Simulation summary

formula & symmetry & system & method & remark & result \\
\hline
CaBi2 & Cmcm & electrons & r²SCAN + SOC & The undoped crystal's own electrons and holes change the coefficient by 10 μV/K or more up to 10²¹ per cm³ at 300 K, up to 10²¹ at 600 K and up to 10²¹ at 900 K, and the second set's often at heavier doping and lower temperature too. Those values hang on the overlap, and on giving electrons and holes the same relaxation time. r2SCAN can close a real gap & (PF/τ)_max (300 K) 8.8 ×10¹⁰ W/(m K² s); (PF/τ)_max (600 K) 21 ×10¹⁰ W/(m K² s); (PF/τ)_max (900 K) 27 ×10¹⁰ W/(m K² s) \\
PbSe & P6$_3$mc, No. 186 & positive charge carriers (holes) & r²SCAN + SOC & The undoped crystal's own electrons and holes change the coefficient by 10 μV/K or more up to 10¹⁸ per cm³ at 300 K, up to 10¹⁹ at 600 K and up to 10²⁰ at 900 K, and the second set's often at heavier doping and lower temperature too. Those values, of which some even have their sign reversed, hang on the gap, and on giving electrons and holes the same relaxation time. r2SCAN usually makes a gap too narrow. HSE06 gives these bands a gap of 0.11 eV & (S²σ/τ)_max at T = 300 K subject to abs(S) ≥ 100 μV/K 3.9 ×10¹⁰ W/(m K² s); (S²σ/τ)_max at T = 600 K subject to abs(S) ≥ 100 μV/K 18 ×10¹⁰ W/(m K² s); (S²σ/τ)_max at T = 900 K subject to abs(S) ≥ 100 μV/K 36 ×10¹⁰ W/(m K² s) \\
CaNiO3 & P63mc & holes & r²SCAN+U + SOC & - & (PF/τ)_max (300 K) 6.1 ×10¹⁰ W/(m K² s); (PF/τ)_max (600 K) 14 ×10¹⁰ W/(m K² s); (PF/τ)_max (900 K) 22 ×10¹⁰ W/(m K² s) \\
monoclinic Pt$_3$Si & - & n-type carriers & r²SCAN + SOC & The undoped crystal's own electrons and holes change the coefficient by 10 μV/K or more up to 10²¹ per cm³ at 300 K, up to 10²¹ at 600 K and up to 10²¹ at 900 K, and the second set's often at heavier doping and lower temperature too. Those values, of which some even have their sign reversed, hang on the overlap, and on giving electrons and holes the same relaxation time & (PF/τ)_max (300 K) 2.6 ×10¹⁰ W/(m K² s); (PF/τ)_max (600 K) 7.4 ×10¹⁰ W/(m K² s); (PF/τ)_max (900 K) 9.1 ×10¹⁰ W/(m K² s) \\
SrO$_2$ & Pnma, No. 62 & n-type carriers & HSE06 + SOC & - & (S²σ/τ)_max at T = 300 K subject to abs(S) ≥ 100 μV/K 14 ×10¹⁰ W/(m K² s) \\
GaSiS$_3$ & P$\bar{3}$1m, No. 162 & positive charge carriers (holes) & r²SCAN + SOC & - & (PF/τ)_max (300 K) 21 ×10¹⁰ W/(m K² s); (PF/τ)_max (600 K) 36 ×10¹⁰ W/(m K² s); (PF/τ)_max (900 K) 46 ×10¹⁰ W/(m K² s) \\
CaB$_5$O$_7$F$_3$ & Cmc2$_1$, No. 36 & positive charge carriers (holes) & HSE06 + SOC & - & (PF/τ)_max (300 K) 10 ×10¹⁰ W/(m K² s); (PF/τ)_max (600 K) 19 ×10¹⁰ W/(m K² s); (PF/τ)_max (900 K) 19 ×10¹⁰ W/(m K² s) \\
CaHfSiO5 & C2/c & electrons & r²SCAN + SOC & - & (S²σ/τ)_max at T = 300 K subject to abs(S) ≥ 100 μV/K 4.4 ×10¹⁰ W/(m K² s) \\